First-principles data

crystal & space group & method & result \\
\hline
Ga₆AuY & P4/mmm & r2SCAN & Drude plasma energy ħΩ_p 4.56 eV; root-mean-square Fermi velocity 9.11 ×10⁵ m/s; interconnect figure of merit ρλ 22.9 ×10⁻¹⁶ Ω m²; ħω_p,min 3.40 eV; maximum plasma frequency 5.04 eV; product of resistivity and electron mean free path along the most favourable axis 19.0 ×10⁻¹⁶ Ω m² \\
RuCd₃Na₃O₈ & R-3m & r2SCAN & Drude plasma energy ħΩ_p 1.45 eV; root-mean-square Fermi velocity 2.06 ×10⁵ m/s; interconnect figure of merit ρλ 50.7 ×10⁻¹⁶ Ω m²; ħω_p,min 0.39 eV; maximum plasma frequency 1.75 eV; product of resistivity and electron mean free path along the most favourable axis 35.0 ×10⁻¹⁶ Ω m² \\
Ga₅La₁₀Br₄ & I4/mcm & r2SCAN+rVV10 & Drude plasma energy ħΩ_p 1.21 eV; root-mean-square Fermi velocity 1.92 ×10⁵ m/s; interconnect figure of merit ρλ 69.4 ×10⁻¹⁶ Ω m²; ħω_p,min 0.94 eV; maximum plasma frequency 1.32 eV; product of resistivity and electron mean free path along the most favourable axis 59.5 ×10⁻¹⁶ Ω m² \\
Ir₂ScSi₂ & I4/mmm & r2SCAN & Drude plasma energy ħΩ_p 4.48 eV; root-mean-square Fermi velocity 5.51 ×10⁵ m/s; interconnect figure of merit ρλ 15.5 ×10⁻¹⁶ Ω m²; ħω_p,min 3.91 eV; maximum plasma frequency 5.44 eV; product of resistivity and electron mean free path along the most favourable axis 11.1 ×10⁻¹⁶ Ω m² \\
Ru₅Ti₂B₄ & Pbam & r2SCAN & Drude plasma energy ħΩ_p 2.47 eV; root-mean-square Fermi velocity 2.93 ×10⁵ m/s; interconnect figure of merit ρλ 25.0 ×10⁻¹⁶ Ω m²; ħω_p,min 1.75 eV; maximum plasma frequency 3.43 eV; product of resistivity and electron mean free path along the most favourable axis 14.0 ×10⁻¹⁶ Ω m² \\
Tl₃Mg₅Rb₂ & I4/mmm & r2SCAN & Drude plasma energy ħΩ_p 3.74 eV; root-mean-square Fermi velocity 5.70 ×10⁵ m/s; interconnect figure of merit ρλ 21.7 ×10⁻¹⁶ Ω m²; ħω_p,min 1.82 eV; maximum plasma frequency 4.40 eV; product of resistivity and electron mean free path along the most favourable axis 16.3 ×10⁻¹⁶ Ω m² \\
Ca3PtSi3 & C2/m & r2SCAN & Drude plasma energy ħΩ_p 2.96 eV; root-mean-square Fermi velocity 5.02 ×10⁵ m/s; interconnect figure of merit ρλ 29.5 ×10⁻¹⁶ Ω m²; ħω_p,min 2.01 eV; maximum plasma frequency 4.08 eV; product of resistivity and electron mean free path along the most favourable axis 16.8 ×10⁻¹⁶ Ω m² \\
CuNi₃La₃ & Cmcm & r2SCAN & Drude plasma energy ħΩ_p 2.72 eV; root-mean-square Fermi velocity 2.94 ×10⁵ m/s; interconnect figure of merit ρλ 21.1 ×10⁻¹⁶ Ω m²; ħω_p,min 2.46 eV; maximum plasma frequency 3.13 eV; product of resistivity and electron mean free path along the most favourable axis 16.5 ×10⁻¹⁶ Ω m² \\
Ge₃Te₄ & C2/m & r2SCAN+rVV10 & Drude plasma energy ħΩ_p 3.41 eV; root-mean-square Fermi velocity 6.00 ×10⁵ m/s; interconnect figure of merit ρλ 26.4 ×10⁻¹⁶ Ω m²; ħω_p,min 3.26 eV; maximum plasma frequency 3.61 eV; product of resistivity and electron mean free path along the most favourable axis 23.7 ×10⁻¹⁶ Ω m² \\
Rh₉Y₂Sr & R-3m & r2SCAN & Drude plasma energy ħΩ_p 3.55 eV; root-mean-square Fermi velocity 2.98 ×10⁵ m/s; interconnect figure of merit ρλ 12.8 ×10⁻¹⁶ Ω m²; ħω_p,min 3.05 eV; maximum plasma frequency 3.78 eV; product of resistivity and electron mean free path along the most favourable axis 12.1 ×10⁻¹⁶ Ω m² \\
In₄Ag₃ & P6/mmm & r2SCAN & Drude plasma energy ħΩ_p 7.28 eV; root-mean-square Fermi velocity 10.9 ×10⁵ m/s; interconnect figure of merit ρλ 10.7 ×10⁻¹⁶ Ω m²; ħω_p,min 6.75 eV; maximum plasma frequency 8.24 eV; product of resistivity and electron mean free path along the most favourable axis 8.63 ×10⁻¹⁶ Ω m² \\
AlZnPdZr & F-43m & r2SCAN & Drude plasma energy ħΩ_p 5.19 eV; root-mean-square Fermi velocity 7.32 ×10⁵ m/s; interconnect figure of merit ρλ 13.4 ×10⁻¹⁶ Ω m² \\
HgNi₂Gd & Pmma & r2SCAN & Drude plasma energy ħΩ_p 3.88 eV; root-mean-square Fermi velocity 3.96 ×10⁵ m/s; interconnect figure of merit ρλ 13.8 ×10⁻¹⁶ Ω m²; ħω_p,min 3.57 eV; maximum plasma frequency 4.22 eV; product of resistivity and electron mean free path along the most favourable axis 11.7 ×10⁻¹⁶ Ω m² \\
Au₆Sc₅Y & Immm & r2SCAN & Drude plasma energy ħΩ_p 4.70 eV; root-mean-square Fermi velocity 5.23 ×10⁵ m/s; interconnect figure of merit ρλ 12.2 ×10⁻¹⁶ Ω m²; ħω_p,min 4.70 eV; maximum plasma frequency 4.72 eV; product of resistivity and electron mean free path along the most favourable axis 11.6 ×10⁻¹⁶ Ω m² \\
ordered Mg₀.₂Zn₀.₈Pt₃ & P4/mmm & r2SCAN & Drude plasma energy ħΩ_p 5.73 eV; root-mean-square Fermi velocity 4.45 ×10⁵ m/s; interconnect figure of merit ρλ 7.67 ×10⁻¹⁶ Ω m²; ħω_p,min 5.23 eV; maximum plasma frequency 5.96 eV; product of resistivity and electron mean free path along the most favourable axis 7.06 ×10⁻¹⁶ Ω m² \\
La6Ni2Ga & Immm & r2SCAN & Drude plasma energy ħΩ_p 1.93 eV; root-mean-square Fermi velocity 2.29 ×10⁵ m/s; interconnect figure of merit ρλ 32.7 ×10⁻¹⁶ Ω m²; ħω_p,min 1.81 eV; maximum plasma frequency 2.03 eV; product of resistivity and electron mean free path along the most favourable axis 31.1 ×10⁻¹⁶ Ω m² \\
ordered Y₃PtSe₁.₅S₀.₅ & C2/m & r2SCAN & Drude plasma energy ħΩ_p 2.27 eV; root-mean-square Fermi velocity 3.12 ×10⁵ m/s; interconnect figure of merit ρλ 31.9 ×10⁻¹⁶ Ω m²; ħω_p,min 2.01 eV; maximum plasma frequency 2.60 eV; product of resistivity and electron mean free path along the most favourable axis 25.4 ×10⁻¹⁶ Ω m² \\
La2Pd4InGa3 & P-4m2 & r2SCAN & Drude plasma energy ħΩ_p 4.37 eV; root-mean-square Fermi velocity 4.78 ×10⁵ m/s; interconnect figure of merit ρλ 13.3 ×10⁻¹⁶ Ω m²; ħω_p,min 3.10 eV; maximum plasma frequency 4.88 eV; product of resistivity and electron mean free path along the most favourable axis 10.5 ×10⁻¹⁶ Ω m² \\
AuRh₄Ti₃ & R-3m & r2SCAN & Drude plasma energy ħΩ_p 2.82 eV; root-mean-square Fermi velocity 2.76 ×10⁵ m/s; interconnect figure of merit ρλ 19.5 ×10⁻¹⁶ Ω m²; ħω_p,min 2.60 eV; maximum plasma frequency 2.92 eV; product of resistivity and electron mean free path along the most favourable axis 17.9 ×10⁻¹⁶ Ω m² \\
NiCaSr & P2₁/m & r2SCAN+rVV10 & Drude plasma energy ħΩ_p 2.54 eV; root-mean-square Fermi velocity 3.18 ×10⁵ m/s; interconnect figure of merit ρλ 27.6 ×10⁻¹⁶ Ω m²; ħω_p,min 2.34 eV; maximum plasma frequency 2.69 eV; product of resistivity and electron mean free path along the most favourable axis 25.3 ×10⁻¹⁶ Ω m² \\
Ca2Ni4SnSb3 & P-4m2 & r2SCAN & Drude plasma energy ħΩ_p 4.52 eV; root-mean-square Fermi velocity 5.49 ×10⁵ m/s; interconnect figure of merit ρλ 13.6 ×10⁻¹⁶ Ω m²; ħω_p,min 3.73 eV; maximum plasma frequency 4.86 eV; product of resistivity and electron mean free path along the most favourable axis 11.8 ×10⁻¹⁶ Ω m² \\
GaRh₂BaAs & I4mm & r2SCAN & Drude plasma energy ħΩ_p 3.08 eV; root-mean-square Fermi velocity 5.54 ×10⁵ m/s; interconnect figure of merit ρλ 30.2 ×10⁻¹⁶ Ω m²; ħω_p,min 2.63 eV; maximum plasma frequency 3.81 eV; product of resistivity and electron mean free path along the most favourable axis 24.2 ×10⁻¹⁶ Ω m² \\
GaNiCoTa & F-43m & r2SCAN & Drude plasma energy ħΩ_p 1.48 eV; root-mean-square Fermi velocity 1.61 ×10⁵ m/s; interconnect figure of merit ρλ 44.7 ×10⁻¹⁶ Ω m² \\
Ga₃Cu₄MgLa₂ & P-4m2 & r2SCAN & Drude plasma energy ħΩ_p 3.93 eV; root-mean-square Fermi velocity 4.05 ×10⁵ m/s; interconnect figure of merit ρλ 14.8 ×10⁻¹⁶ Ω m²; ħω_p,min 3.19 eV; maximum plasma frequency 4.25 eV; product of resistivity and electron mean free path along the most favourable axis 12.5 ×10⁻¹⁶ Ω m² \\
PdBa₂Ge & Amm2 & r2SCAN & Drude plasma energy ħΩ_p 2.09 eV; root-mean-square Fermi velocity 3.76 ×10⁵ m/s; interconnect figure of merit ρλ 46.8 ×10⁻¹⁶ Ω m²; ħω_p,min 1.13 eV; maximum plasma frequency 2.97 eV; product of resistivity and electron mean free path along the most favourable axis 27.3 ×10⁻¹⁶ Ω m² \\
Sc3RhPtGa3Ge & P-6 & r2SCAN & Drude plasma energy ħΩ_p 3.49 eV; root-mean-square Fermi velocity 4.51 ×10⁵ m/s; interconnect figure of merit ρλ 18.8 ×10⁻¹⁶ Ω m²; ħω_p,min 2.76 eV; maximum plasma frequency 4.62 eV; product of resistivity and electron mean free path along the most favourable axis 10.3 ×10⁻¹⁶ Ω m² \\
IrCrV₁₄ & Cmmm & r2SCAN & Drude plasma energy ħΩ_p 5.01 eV; root-mean-square Fermi velocity 3.30 ×10⁵ m/s; interconnect figure of merit ρλ 7.08 ×10⁻¹⁶ Ω m²; ħω_p,min 4.11 eV; maximum plasma frequency 6.07 eV; product of resistivity and electron mean free path along the most favourable axis 4.89 ×10⁻¹⁶ Ω m² \\
Ga₅Zn₃La₂ & P-4m2 & r2SCAN & Drude plasma energy ħΩ_p 3.67 eV; root-mean-square Fermi velocity 6.07 ×10⁵ m/s; interconnect figure of merit ρλ 23.8 ×10⁻¹⁶ Ω m²; ħω_p,min 2.91 eV; maximum plasma frequency 3.99 eV; product of resistivity and electron mean free path along the most favourable axis 20.8 ×10⁻¹⁶ Ω m² \\
CuSbTe & Pnma & r2SCAN+rVV10 & Drude plasma energy ħΩ_p 0.50 eV; root-mean-square Fermi velocity 3.05 ×10⁵ m/s; interconnect figure of merit ρλ 624 ×10⁻¹⁶ Ω m²; ħω_p,min 0.37 eV; maximum plasma frequency 0.63 eV; product of resistivity and electron mean free path along the most favourable axis 427 ×10⁻¹⁶ Ω m² \\
Ir₂Ni₂Y₂P₃ & I-4m2 & r2SCAN & Drude plasma energy ħΩ_p 2.76 eV; root-mean-square Fermi velocity 3.22 ×10⁵ m/s; interconnect figure of merit ρλ 24.3 ×10⁻¹⁶ Ω m²; ħω_p,min 1.47 eV; maximum plasma frequency 3.21 eV; product of resistivity and electron mean free path along the most favourable axis 19.2 ×10⁻¹⁶ Ω m² \\
A15 V3Pt & Pm-3n & r2SCAN & Drude plasma energy ħΩ_p 2.67 eV; root-mean-square Fermi velocity 1.89 ×10⁵ m/s; interconnect figure of merit ρλ 14.3 ×10⁻¹⁶ Ω m² \\
Dy2Ti3Si4 & P41212 & r2SCAN & Drude plasma energy ħΩ_p 1.70 eV; root-mean-square Fermi velocity 1.82 ×10⁵ m/s; interconnect figure of merit ρλ 33.2 ×10⁻¹⁶ Ω m²; ħω_p,min 1.27 eV; maximum plasma frequency 1.88 eV; product of resistivity and electron mean free path along the most favourable axis 27.7 ×10⁻¹⁶ Ω m² \\